Simulation summary

a-Zn0.77W0.14Ga0.09O1.33 | r2SCAN+rVV10 (remark: a learned potential made the glass) | harmonic heat capacity (100 K) 0.212 J/(g K) | harmonic heat capacity (150 K) 0.295 J/(g K) | harmonic heat capacity (200 K) 0.358 J/(g K) | harmonic heat capacity (250 K) 0.404 J/(g K) | harmonic heat capacity (300 K) 0.437 J/(g K) | harmonic heat capacity (400 K) 0.481 J/(g K)
monoclinic Ag2Bi2S3Se in C2, monoclinic, at the lattice parameters of Ag2Tl2S3Se | r2SCAN | theoretical band gap 0.7 eV
YCoGe2 in Cmcm, (100) surface, 6.1 Å film | HSE06 | theoretical band gap 0.0 eV
orthorhombic Pt7Ag5 in Pmm2, orthorhombic | r2SCAN | mean Bader charge (Pt) -0.15 e | mean Bader charge (Ag) 0.21 e
CaCu in Pnma | r2SCAN | interband ε2 (3 eV) 4.6 | interband ε2 (5 eV) 2.7
Na3OsO4(OH)2 in P21/m | r2SCAN | energy above hull 0.0 meV/atom | cohesive energy 4.22 eV/atom | density 4.32 g/cm³ | formation energy with spin-orbit coupling -1.463 eV/atom
ZnAl2Te4 in I-4, interstitial Te | HSE06 (remark: further charges may be stable) | transition level above valence band (+2/0) 0.63 eV | transition level below conduction band (+2/0) 1.82 eV | transition level above valence band (0/-2) 2.19 eV | transition level below conduction band (0/-2) 0.25 eV
monoclinic Bi3O4F in P2/c, monoclinic, n-type conduction | HSE06+SOC | Seebeck coefficient at 600 K (doping 1e+18 per cm³) -536 μV/K | Seebeck coefficient at 600 K (doping 1e+19 per cm³) -341 μV/K | Seebeck coefficient at 600 K (doping 1e+20 per cm³) -170 μV/K | Seebeck coefficient at 600 K (doping 1e+21 per cm³) -83 μV/K
rhombohedral HfRe3S4Te4 in R3m, rhombohedral, neutral antisite Te on the Re sublattice, cell size N_atoms = 24 | optB88-vdW | density of states within about 0.4 eV of the Fermi level 0.471 states/eV per atom
Cd2AuGaTe4 in I-42m | r2SCAN+rVV10 | field gradient Vzz (Te) 20.0 ×10²¹ V/m² | field gradient's asymmetry (Te) 0.14
tetragonal Ba4Hf3SnO12 in P4/mmm, tetragonal | SevenNet-l3i5 (machine-learned potential) | bulk modulus 153 GPa
CaPt6B4 in P-3m1 | r2SCAN | volume 15 Å³ per atom
tetragonal Sr2IrInN in P4/mmm, tetragonal | r2SCAN | elastic constant (C11) 99.0 GPa | elastic constant (C12) 12.0 GPa | elastic constant (C13) 46.3 GPa | elastic constant (C33) 323 GPa | elastic constant (C44) 35.9 GPa | elastic constant (C66) 0.8 GPa
half-Heusler TiPdSn in F-43m | Boltzmann equation in r2SCAN | ratio of the best direction's lattice thermal conductivity to the worst's at 300 K by the Boltzmann equation in r2SCAN 1.00 | lattice thermal conductivity in its worst direction at 300 K by the Boltzmann equation in r2SCAN 14.55 W/(m K) | mean width of the phonons, as a share of their frequency, in r2SCAN at 300 K 0.6 % | mean lattice thermal conductivity at 300 K by the Boltzmann equation in r2SCAN 14.55 W/(m K)
tetragonal LaAgOS (lanthanum silver oxysulfide) in P4/nmm, tetragonal, H in an interstitial position, defect formation energy minimized over growth conditions | r2SCAN with HSE06 band edges (remark: The perfect crystal gains by a distortion that a defect or a carrier set off in another calculation, so it is probably unstable at 0 K, and these numbers are for the undistorted form) | formation energy with Fermi level at valence band top (charge +1) -0.01 eV | formation energy with Fermi level at valence band top (charge 0) 2.31 eV | formation energy with Fermi level at valence band top (charge -1) 3.51 eV
orthorhombic ordered Mg0.75Cd0.25O in Pmn2_1, orthorhombic, n-type conduction | r2SCAN+SOC | highest power factor over relaxation time (300 K) 2.4 ×10¹⁰ W/(m K² s) | highest power factor over relaxation time (600 K) 6.6 ×10¹⁰ W/(m K² s) | highest power factor over relaxation time (900 K) 12 ×10¹⁰ W/(m K² s)